Computed values

- a-AlTaO₄ on an InP substrate: DFT (r2SCAN) (remark: a learned potential made the glass; this method failed its lab check) insulator density 5.260 g/cm³, insulator's optical permittivity 3.216